DFT results

WSeS (P-6m2, no. 187) by r2SCAN+rVV10 → density 8.44 g/cm³, energy above competing phases 13 meV/atom, cohesive energy 5.48 eV/atom
Nb3TiZr3N8 (R-3m, no. 166) by r2SCAN → electrons per atom (filled shells, N 2p) 4.1, band centre from the Fermi level (filled shells, N 2p) -5.11 eV
In2Pd8Se (Immm, no. 71) by HSE06 → computed band gap 0.00 eV
Ru5NiHf6 (Immm, no. 71) by r2SCAN → states at the Fermi level per eV per atom of its element (Hf 5d) 0.21, states at the Fermi level per eV per atom of its element (Ni 3d) 0.35, states at the Fermi level per eV per atom of its element (Ru 4d) 0.13
W5VNb4 (P4/mmm, no. 123) by r2SCAN → interband ε2 (0.5 eV) 44, interband ε2 (0.75 eV) 29, interband ε2 (1 eV) 25, interband ε2 (1.25 eV) 25, interband ε2 (1.5 eV) 26, interband ε2 (2 eV) 20
MgRuSb (Pnma) by r2SCAN → states at the Fermi level per eV per atom of its element (Ru 4d) 0.92, states at the Fermi level per eV per atom of its element (Sb 5s) 0.035, states at the Fermi level per eV per atom of its element (Sb 5p) 0.35
ZrAt2Cl (Cmcm, no. 63) by r2SCAN+rVV10 → plasma frequency 2.29 eV, rms Fermi velocity 6.13 ×10⁵ m/s, resistivity times mean free path 70.9 ×10⁻¹⁶ Ω m², lowest plasma frequency 0.59 eV, highest plasma frequency 3.86 eV, resistivity times mean free path along best axis 28.7 ×10⁻¹⁶ Ω m²
TiCeGe(1 0 0) surface (P4/nmm, no. 129), 10.0 Å film by LDA → density of states within about 0.2 eV of the Fermi level 2.914 states/eV per atom, spin polarisation near the Fermi level 45.05 %, largest spin moment on one atom 0.803 μB
C8H10N2OS (P-1) by r2SCAN+rVV10 → field gradient Vzz (O) 16.9 ×10²¹ V/m², field gradient's asymmetry (O) 0.77, quadrupole coupling size (O) 10.5 MHz, highest NQR line (O) 2.88 MHz, field gradient Vzz (S) 21.9 ×10²¹ V/m², field gradient's asymmetry (S) 0.32
C4H8Cl2CoO2 (C2/c, no. 15) by r2SCAN+rVV10 → quadrupole coupling size (O) 11.8 MHz, highest NQR line (O) 3.31 MHz, field gradient Vzz (Cl) -7.83 ×10²¹ V/m², field gradient's asymmetry (Cl) 0.32, quadrupole coupling size (Cl) 15.5 MHz, highest NQR line (Cl) 7.87 MHz
Sn4GaIn4 (P2/m, no. 10) by r2SCAN → states at the Fermi level per eV per atom of its element (In 5s) 0.083, states at the Fermi level per eV per atom of its element (In 5p) 0.38, states at the Fermi level per eV per atom of its element (Ga 4s) 0.096, states at the Fermi level per eV per atom of its element (Ga 4p) 0.37, states at the Fermi level per eV per atom of its element (Sn 5s) 0.063, states at the Fermi level per eV per atom of its element (Sn 5p) 0.48
MnTa2(0 0 1) surface (I4/mmm, no. 139), 9.7 Å film by r2SCAN+rVV10 → computed band gap 0.00 eV